First-principles data

GaAgHf [P-6m2] by r2SCAN -> elongation of the equilibrium crystal shape 1, ECS flatness 1.094, Wulff-shape surface energy Σγ_hkl A_hkl/ΣA_hkl 1.59 J/m2, formation energy at a particle size of 5 nm -0.042 eV/atom, Wulff shape sphericity Ψ 0.95